First-principles data

| crystal | space group | system | method | cubic forces at classical thermal displacements percent of harmonic | four phonon percent of heat carrying phonons scattering | tunnelling percent of conductivity |
|---|---|---|---|---|---|---|
| O6RuSrV | P3, trigonal | for T = 300 K | r²SCAN | 15 | 7 | 7 |